At the DFT-r2SCAN level, MgZrIn [Amm2, no. 38] shows an elastic stiffness constant C11 of 121 GPa, an elastic stiffness constant C12 of 62.3 GPa, an elastic stiffness constant C13 of 35.6 GPa, an elastic stiffness constant C22 of 125 GPa, an elastic stiffness constant C23 of 56.4 GPa and an elastic stiffness constant C33 of 149 GPa.

According to r2SCAN+rVV10, SiAsSe3 [R-3] has an elastic stiffness constant C15 of 2.4 GPa.

According to DFT-r2SCAN, BaAgZnF₆ [C2, no. 5] has an elastic stiffness constant C11 of 78.3 GPa, an elastic stiffness constant C12 of 47.1 GPa, an elastic stiffness constant C13 of 45.6 GPa, an elastic stiffness constant C22 of 88.8 GPa, an elastic stiffness constant C23 of 45.6 GPa and an elastic stiffness constant C33 of 63.1 GPa.

At the DFT-r2SCAN level, YSc₃Pd₄ [P4/mmm, no. 123] shows an elastic stiffness constant C11 of 164 GPa, an elastic stiffness constant C12 of 88.2 GPa, an elastic stiffness constant C13 of 88.4 GPa, an elastic stiffness constant C33 of 166 GPa, an elastic stiffness constant C44 of 34.4 GPa and an elastic stiffness constant C66 of 36.7 GPa.

According to DFT-r2SCAN, TiGaGe [Cmcm, no. 63] has an elastic stiffness constant C44 of 74.7 GPa, an elastic stiffness constant C55 of 124 GPa and an elastic stiffness constant C66 of 83.4 GPa.

At the DFT-r2SCAN level, YSc3Ag4 [P4/mmm] shows an elastic stiffness constant C11 of 113 GPa, an elastic stiffness constant C12 of 68.2 GPa, an elastic stiffness constant C13 of 69.2 GPa, an elastic stiffness constant C33 of 117 GPa, an elastic stiffness constant C44 of 40.9 GPa and an elastic stiffness constant C66 of 43.4 GPa.

At the DFT-r2SCAN level, YPt [Cmcm] shows an elastic stiffness constant C11 of 132 GPa, an elastic stiffness constant C12 of 72.3 GPa, an elastic stiffness constant C13 of 97.4 GPa, an elastic stiffness constant C22 of 175 GPa, an elastic stiffness constant C23 of 105 GPa and an elastic stiffness constant C33 of 149 GPa.

At the r2SCAN+U level, VWO₄ [P1̄, no. 2] shows an elastic stiffness constant C45 of -4.3 GPa, an elastic stiffness constant C46 of 5.5 GPa and an elastic stiffness constant C56 of 9.8 GPa.

At the DFT-r2SCAN level, Ba₅Ta₂O₉Cl₂ [P6₃/mmc, no. 194] shows an elastic stiffness constant C11 of 104 GPa, an elastic stiffness constant C12 of 38.2 GPa, an elastic stiffness constant C13 of 28.8 GPa, an elastic stiffness constant C33 of 99.8 GPa and an elastic stiffness constant C44 of 10.6 GPa.

According to DFT-r2SCAN, Hf4TaC5 [I4/m] has an elastic stiffness constant C16 of 10.6 GPa.

According to DFT-r2SCAN, La2Ag2Zn15 [R-3m] has an elastic stiffness constant C11 of 153 GPa, an elastic stiffness constant C12 of 61.3 GPa, an elastic stiffness constant C13 of 52.6 GPa, an elastic stiffness constant C33 of 150 GPa, an elastic stiffness constant C44 of 40.2 GPa and an elastic stiffness constant C14 of -3.4 GPa.

According to DFT-r2SCAN, La₃Al₄Ge₂ [C2/m, no. 12] has an elastic stiffness constant C11 of 138 GPa, an elastic stiffness constant C12 of 41.2 GPa, an elastic stiffness constant C13 of 26.3 GPa, an elastic stiffness constant C22 of 161 GPa, an elastic stiffness constant C23 of 41.4 GPa and an elastic stiffness constant C33 of 153 GPa.

At the DFT-r2SCAN level, Ag₂BiS₃ [P1̄, no. 2] shows an elastic stiffness constant C24 of 2.9 GPa, an elastic stiffness constant C25 of 7.3 GPa, an elastic stiffness constant C26 of 8.5 GPa, an elastic stiffness constant C34 of -2.4 GPa, an elastic stiffness constant C35 of 4.2 GPa and an elastic stiffness constant C36 of 12.1 GPa.

According to DFT-r2SCAN, Sr₂IrZn₆ [P3̄m1, no. 164] has an elastic stiffness constant C11 of 83.5 GPa, an elastic stiffness constant C12 of 24.2 GPa, an elastic stiffness constant C13 of 50.6 GPa, an elastic stiffness constant C33 of 98.1 GPa, an elastic stiffness constant C44 of 32.2 GPa and an elastic stiffness constant C14 of 15.0 GPa.

According to DFT-r2SCAN, BaSbO2Cl [Cmcm] has an elastic stiffness constant C44 of 31.7 GPa, an elastic stiffness constant C55 of 10.0 GPa and an elastic stiffness constant C66 of 20.9 GPa.

At the DFT-r2SCAN level, RbBe₂B₂O₄(BO₃) [Pmn2₁, no. 31] shows an elastic stiffness constant C11 of 181 GPa, an elastic stiffness constant C12 of 43.9 GPa, an elastic stiffness constant C13 of 55.0 GPa, an elastic stiffness constant C22 of 111 GPa, an elastic stiffness constant C23 of 32.8 GPa and an elastic stiffness constant C33 of 163 GPa.